cubic V2Zn2Ag3CaO12 (#201) was studied in r2SCAN meta-GGA, where its volume of the conventional unit cell equals 425.2 Å³ and its number of atoms in the cell equals 40.
tetragonal PbSrBa2O (#123) was studied in DFT (PBE), where its unit-cell volume equals 159.0 Å³ and its number of formula units Z equals 1.
hexagonal In2SeS (#186) was studied in PET-OMat-S+D3(BJ) (machine-learned potential), where its unit cell volume equals 223.2 Å³, its number of formula units Z equals 2 and its volume per atom equals 27.90 Å³.
Within r2SCAN meta-GGA, tetragonal FeMnGdSi2 (#119) is found to have a unit cell volume (10 atoms) of 161.6 Å³ and a volume per atom of 16.16 Å³.